orthorhombic Mn3Fe (No. 47)
functional: r²SCAN+DMFT at 600 K with a fixed double counting, paramagnetic
DMFT gap in the paramagnetic phase: 0.0 eV
largest DMFT instantaneous local moment m_inst along the spin quantisation axis: 3.09 μ_B
DMFT persistent local moment: 2.59 μ_B

orthorhombic Ti3Zn2Ga (No. 65)
functional: PBEsol+DMFT at 600 K with a fixed double counting, paramagnetic
DMFT gap in the paramagnetic phase: 0.0 eV
m*/m_DFT from DMFT: 1.47
electronic specific heat coefficient γ per formula unit from dynamical mean-field theory: 20.8 mJ/(mol K²)
equal-time local moment from DMFT: 1.732 μ_B
DMFT persistent local moment: 0.42 μ_B